DFT results

neodymium gallium selenide Nd$_{2}$Ga$_{2}$Se (R-3m)
functional: DFT-HSE06
remark: 4f moments left out
net magnetic moment: 0.00 μB/formula unit

manganese niobium arsenide MnNbAs$_{2}$ (P-3m1)
functional: PW91
remark: another spin order may be lower
net magnetic moment: 2.06 μB/formula unit

Ba$_{2}$AgInP$_{2}$H$_{2}$ (Pmna)
functional: DFT-r2SCAN
net magnetic moment: 0.00 μB/formula unit

spinel iron chromium sulfide (Fd-3m)
functional: RPBE
net magnetic moment: 2.00 μB/formula unit

barium lead tungsten oxide Ba$_{2}$PbWO$_{6}$ (Fm-3m)
functional: DFT-HSE06
net magnetic moment: 0.00 μB/formula unit

BaHgTe2 (I41/amd)
functional: r²SCAN+rVV10
net magnetic moment: 0.00 μB/formula unit

AcPt2Pb2 (P21/m)
functional: DFT-r2SCAN
net magnetic moment: 0.00 μB/formula unit

YIG (Ia-3d)
functional: DFT-PBE
net magnetic moment: 5.0 μB/formula unit